Computed values

Within DFT (r2SCAN), La3Pt3Al8 [C2/m] is found to have a σ_abs/V for a small spherical nanoparticle in water at λ = 400–700 nm of 15 μm²/μm³ and a σ_abs/V for a small spherical nanoparticle in water at λ = 700–1350 nm of 4.4 μm²/μm³.
Sc6Sn2O [Fm-3m] was studied in DFT (r2SCAN), where its Fermi-level DOS including spin-orbit effects equals 0.52 per eV per atom.